At the PET-OMat-S (machine-learned potential) level, Ti3Te2Se (No. 155) shows a volume of the conventional unit cell (hexagonal axes) of 361.7 Å³ and a number of atoms in the cell of 18.
According to revPBE+D3, RbCuZrS3 (No. 63) has a volume of the conventional unit cell (Z = 4) of 519.6 Å³ and a volume per atom of 21.65 Å³.
At the PET-OMat-S (machine-learned potential) level, CdSnAsP (No. 9) shows a volume of the conventional unit cell of 445.4 Å³, a number of formula units Z of 4 and a volume per atom of 27.84 Å³.
At the GGA-PBEsol level, Zn2GeSiP4 (I-4) shows a volume of the conventional unit cell of 307.1 Å³ and a number of atoms in the cell of 16.
At the r²SCAN level, PrZn3MnN4 (No. 11) shows a volume of the conventional unit cell (Z = 2) of 224.6 Å³.
According to HSE, BaVAsO6 (No. 149) has a volume of the conventional unit cell of 122.9 Å³ and a number of formula units Z of 1.
At the PET-OMat-S (machine-learned potential) level, BaAgSn3 (I4mm) shows a volume of the conventional unit cell of 298.3 Å³ and a number of formula units Z of 2.
According to DFT-LDA, Sc3Tl2InSe6 (No. 12) has a volume of the conventional unit cell of 570.4 Å³ and a number of formula units Z of 2.
According to r²SCAN, BC3N (No. 160) has a volume of the conventional unit cell (hexagonal axes) of 276.9 Å³ and a number of formula units Z of 6.
At the GGA-PBEsol level, germanium disulfide-II shows a volume of the conventional unit cell (12 atoms) of 280.3 Å³ and a volume per atom of 23.36 Å³.
According to MACE-MPA-0 (machine-learned potential), PdNiSi2 (No. 26) has a volume of the conventional unit cell of 107.1 Å³ and a number of formula units Z of 2.
According to rSCAN, CoOsAl2 (P4/mmm) has a volume of the conventional unit cell (Z = 1) of 50.18 Å³ and a volume per atom of 12.55 Å³.
According to r²SCAN, MgCu2 (No. 194) has a volume of the conventional unit cell (12 atoms) of 168.4 Å³.
According to MACE-MPA-0 (machine-learned potential), L21 VNi2Al has a volume of the conventional unit cell (Z = 4) of 194.2 Å³.
According to r²SCAN+rVV10, Ga3AlN4 (Cmc21) has a volume of the conventional unit cell of 354.2 Å³ and a number of formula units Z of 4.
According to r²SCAN+D3(BJ), ordered In0.5Ga0.5S0.5Te0.5 (No. 164) has a volume of the conventional unit cell of 224.7 Å³, a number of atoms in the cell of 8 and a volume per atom of 28.09 Å³.
At the r²SCAN+U level, Ra3Fe2O7 (No. 68) shows a volume of the conventional unit cell (Z = 4) of 726.7 Å³.
According to r²SCAN, PrPd2Ga (No. 62) has a volume of the conventional unit cell (Z = 4) of 310.6 Å³.
At the GGA-PBE level, SrHf(BO3)2 (No. 148) shows a volume of the conventional unit cell (hexagonal axes, Z = 3) of 374.4 Å³.
According to r²SCAN, LiPd2Sn (No. 225) has a volume of the conventional unit cell (Z = 4) of 249.3 Å³.
At the optB88-vdW level, La4Se7S (No. 1) shows a volume of the conventional unit cell of 309.8 Å³ and a number of formula units Z of 1.
According to HSE, BaTiNb2O8 (P-3m1) has a volume of the conventional unit cell (Z = 1) of 203.6 Å³.
At the r²SCAN+rVV10 level, iron (Fe) (No. 139) shows a volume of the conventional unit cell (2 atoms) of 22.56 Å³ and a volume per atom of 11.28 Å³.
At the EAM (force field) level, Zr6AuAg (No. 139) shows a volume of the conventional unit cell (Z = 2) of 354.8 Å³.
According to HSE, Sc4Zn3CuSn4 (Imm2) has a volume of the conventional unit cell (Z = 2) of 473.2 Å³ and a volume per atom of 19.71 Å³.
At the WC level, LiBa2TiO6 (Fm-3m) (remark: doubtful) shows a volume of the conventional unit cell (Z = 4) of 527.0 Å³.
According to r²SCAN, Hf2Re2SiH5 (No. 129) has a volume of the conventional unit cell of 190.4 Å³ and a number of atoms in the cell of 20.
At the GGA-PBE level, Rb7MnP4 (No. 31) shows a volume of the conventional unit cell (Z = 2) of 834.0 Å³.
At the SevenNet-0 (machine-learned potential) level, La2NiSb (No. 62) shows a volume of the conventional unit cell (Z = 4) of 442.6 Å³.
At the r²SCAN+rVV10 level, Tl4Y3BiTe8 (No. 166) shows a volume of the conventional unit cell (hexagonal axes) of 1650 Å³ and a number of atoms in the cell of 48.
According to GGA-PBEsol, HfZrTi2O8 (Pm) has a volume of the conventional unit cell of 220.2 Å³, a number of atoms in the cell of 12 and a volume per atom of 18.35 Å³.
At the GGA-PBE level, CsBa2TaW2O8N2 (No. 123) shows a volume of the conventional unit cell (Z = 1) of 259.5 Å³ and a volume per atom of 16.22 Å³.